Computed values

We ran r²SCAN+rVV10 on Mn1 Pa1 Rb1 Se4 (space group P2<sub>1</sub>/m) and found that its average atomic basin volume of rubidium from Bader analysis is 29.1 Å³, its average atomic basin volume of manganese from Bader analysis is 13.4 Å³, its average atomic basin volume of protactinium from Bader analysis is 20.6 Å³ and its average atomic basin volume of selenium from Bader analysis is 34.4 Å³.

We ran r²SCAN on In4 Pd3 Pt1 Sr2 (space group P-4m2) and found that its average atomic basin volume of strontium from Bader analysis is 19.9 Å³, its average atomic basin volume of palladium from Bader analysis is 25.9 Å³, its average atomic basin volume of platinum from Bader analysis is 27.5 Å³ and its average atomic basin volume of indium from Bader analysis is 22.5 Å³.

When Br2 Cl1 In1 (space group Cm) is calculated with r²SCAN+rVV10, the average atomic basin volume of indium from Bader analysis is 14.6 Å³, the average atomic basin volume of bromine from Bader analysis is 35.7 Å³ and the average atomic basin volume of chlorine from Bader analysis is 31.4 Å³.

We ran r²SCAN on Ca2GaSi2 (space group C2/m) and found that its average atomic basin volume of calcium from Bader analysis is 14.7 Å³, its average atomic basin volume of gallium from Bader analysis is 24.5 Å³ and its average atomic basin volume of silicon from Bader analysis is 29.0 Å³.

We ran r²SCAN on NaSrPt6B2 (space group P6/mmm) and found that its average atomic basin volume of sodium from Bader analysis is 7.8 Å³, its average atomic basin volume of strontium from Bader analysis is 15.6 Å³, its average atomic basin volume of platinum from Bader analysis is 19.7 Å³ and its average atomic basin volume of boron from Bader analysis is 6.0 Å³.

We ran r²SCAN on I1 Li1 O6 Pt1 (space group P-31c) and found that its average atomic basin volume of lithium from Bader analysis is 3.5 Å³, its average atomic basin volume of platinum from Bader analysis is 12.6 Å³, its average atomic basin volume of iodine from Bader analysis is 8.9 Å³ and its average atomic basin volume of oxygen from Bader analysis is 13.4 Å³.

We ran r²SCAN on CrFe14Co (space group Cmmm) and found that its average atomic basin volume of chromium from Bader analysis is 11.1 Å³, its average atomic basin volume of iron from Bader analysis is 11.7 Å³ and its average atomic basin volume of cobalt from Bader analysis is 12.1 Å³.

When Ga4 Hf1 Ta2 (space group I4/mmm) is calculated with r²SCAN, the average atomic basin volume of hafnium from Bader analysis is 15.9 Å³, the average atomic basin volume of tantalum from Bader analysis is 16.2 Å³ and the average atomic basin volume of gallium from Bader analysis is 17.3 Å³.

We ran r²SCAN on Ca3Sn (space group P63/m) and found that its average atomic basin volume of calcium from Bader analysis is 18.6 Å³ and its average atomic basin volume of tin from Bader analysis is 60.5 Å³.

We ran r²SCAN on Ca1 Fe6 Ge6 (space group P6/mmm) and found that its average atomic basin volume of calcium from Bader analysis is 11.7 Å³, its average atomic basin volume of iron from Bader analysis is 11.9 Å³ and its average atomic basin volume of germanium from Bader analysis is 17.0 Å³.

We ran r²SCAN+rVV10 on MnSb4 (space group C2/m) and found that its average atomic basin volume of manganese from Bader analysis is 14.2 Å³ and its average atomic basin volume of antimony from Bader analysis is 32.1 Å³.

We ran r²SCAN on Ba3SrSi2O8 (space group P-3m1) and found that its average atomic basin volume of barium from Bader analysis is 24.4 Å³, its average atomic basin volume of strontium from Bader analysis is 15.1 Å³, its average atomic basin volume of silicon from Bader analysis is 2.8 Å³ and its average atomic basin volume of oxygen from Bader analysis is 16.3 Å³.